DFT results

According to DFT (PBEsol), a (110) slab of cubic CoMnSiV in F-43m (thickness t = 7.9 Å) has a vacuum work function of 4.70 eV.
According to DFT (r2SCAN), a (110) slab of cubic AlNiRh2 in Fm-3m (thickness t = 8.3 Å) has a vacuum work function of 4.82 eV.
According to DFT (r2SCAN), a (001) slab of monoclinic Al13Os4 in C2/m (terminated by half a layer of Al, with Al and Al beneath) has a vacuum work function of 4.20 eV.
According to DFT (r2SCAN), a (100) slab of L12 CoPt3 (terminated by 2 Pt, with CoPt beneath) has a vacuum work function of 5.36 eV.